{"compound": "La3Ir7Pt2", "space_group": "#12", "method": "optB88-vdW", "DOS near EF (about ±0.4 eV) [states/eV per atom]": 0.804}
{"compound": "ScZrTaO6", "space_group": "#102", "system": "hole carriers", "method": "r2SCAN + spin-orbit coupling", "Seebeck coefficient (1e+18 cm⁻³ doping, 900 K) [uV/K]": 723, "Seebeck coefficient (1e+19 cm⁻³ doping, 900 K) [uV/K]": 525, "Seebeck coefficient (1e+20 cm⁻³ doping, 900 K) [uV/K]": 328, "Seebeck coefficient (1e+21 cm⁻³ doping, 900 K) [uV/K]": 148}
{"compound": "ZrPtCuIn", "space_group": "F-43m", "method": "r2SCAN", "electronic density of states at the Fermi level N(EF) [per eV per atom]": 0.34}
{"compound": "Ca3Sm2PuN6", "space_group": "#12", "method": "HSE06", "remark": "4f levels left out", "calculated direct band gap [eV]": 1.63}
{"compound": "RbNaNiAs2", "space_group": "#63", "method": "r2SCAN", "zz component of the As electric-field-gradient tensor in its principal axis system [×10²¹ V/m²]": 18.4, "ηQ(As)": 0.15, "magnitude of the As quadrupole coupling constant [MHz]": 138, "highest As NQR frequency [MHz]": 69.5}
{"compound": "LaAuGe3", "space_group": "#107", "method": "r2SCAN", "electron occupation of the 4s subshell per germanium atom": 1.5, "EF-referenced center of mass of the occupied Ge 4s partial DOS [eV]": -8.73, "electron occupation of the 4p subshell per germanium atom": 2.7, "EF-referenced center of mass of the occupied Ge 4p partial DOS [eV]": -3.81}
{"compound": "Zr2CoAg", "space_group": "P4/mmm", "method": "r2SCAN", "Zr 4d projected DOS at the Fermi level (states/eV per Zr atom)": 1.10, "Co 3d projected DOS at the Fermi level (states/eV per Co atom)": 0.26, "Ag 4d projected DOS at the Fermi level (states/eV per Ag atom)": 0.071}
{"compound": "Zr3GeO8", "space_group": "#121", "system": "H at an interstitial site", "method": "r2SCAN with HSE06 band edges", "charge-state transition level (+/−) referenced to the VBM [eV]": 4.19, "charge-state transition level (+/−) under the CBM [eV]": 1.53}
{"compound": "Fe3(SO4)4·14H2O", "space_group": "P-1", "method": "r2SCAN+U+rVV10", "energy separation to the next valence band of the same spin [eV]": 2.49, "energy spacing ΔE between the α- and β-spin valence-band tops [eV]": 1.71}
{"compound": "TiRhPtAl", "space_group": "#119", "method": "r2SCAN", "Rh–Al nearest-neighbor distance [Å]": 2.69, "Ti–Pt nearest-neighbor distance [Å]": 2.69, "Ti–Rh nearest-neighbor distance [Å]": 2.69}
{"compound": "Ba7Nb6O21", "space_group": "#166", "method": "r2SCAN", "unscreened plasma frequency [eV]": 1.79, "r.m.s. Fermi speed [×10⁵ m/s]": 3.80, "figure of merit ρ0λ [×10⁻¹⁶ Ω m²]": 58.6, "lowest free-carrier plasma energy [eV]": 0.03, "highest plasma frequency ωp in any direction [eV]": 2.19, "electrical resistivity times electron mean free path (ρ·λ) for transport along the best axis [×10⁻¹⁶ Ω m²]": 39.1}
{"compound": "NpTa4O12", "space_group": "#139", "method": "r2SCAN", "density of states effective mass for electrons [m_0]": 14, "CB effective density of states at 300 K [per cm³]": 1.4e+21, "gap to the next-higher conduction band in the same spin channel [eV]": 0.00, "energy separation to the opposite-spin conduction band minimum [eV]": 0.46, "hole effective mass mh* [m_0]": 37, "hole density-of-states effective mass [m_0]": 20}
{"compound": "Pt5AgGe", "space_group": "#123", "method": "r2SCAN", "color coordinate L*": 84, "CIE 1976 a* coordinate": 0.00, "b*": 7, "C* (CIELAB color)": 7}
{"compound": "TiCuGaAl", "space_group": "#47", "method": "r2SCAN", "zz component of the Ti electric-field-gradient tensor in its principal axis system [×10²¹ V/m²]": 0.55, "ηQ(Ti)": 0.03, "magnitude of the Ti quadrupole coupling constant [MHz]": 3.29, "highest Ti NQR frequency [MHz]": 0.704, "zz component of the Cu electric-field-gradient tensor in its principal axis system [×10²¹ V/m²]": 3.25, "ηQ(Cu)": 0.31}
{"compound": "Sr5Ir4As4Br2F4", "space_group": "I4/mmm", "method": "r2SCAN+rVV10", "mean atomic volume [Å³/atom]": 19}
{"compound": "film of sodium peroxide (10-10) (P-62m) on gallium antimonide (110) (F-43m)", "method": "r2SCAN+rVV10 with HSE06 band edges", "valence band offset of NaO with respect to GaSb [eV]": -2.51, "conduction band offset of NaO with respect to GaSb [eV]": 0.85}